First-principles data

Formula & Symmetry & Case & Theory & Median mean free path Λ of thermal energy carriers [nm] & Thermal-conductivity-weighted median phonon group velocity [km/s] & Median relaxation time τ of the heat carriers [ps] \\
\hline
BaCaMgAsP & No. 36 & at a temperature of 600 K & r²SCAN+rVV10 & 14 & 2.2 & 5.4 \\
ZnInAlTe$_{4}$ & No. 82 & at a temperature of 600 K & r²SCAN+rVV10 & 45 & 1.8 & 24 \\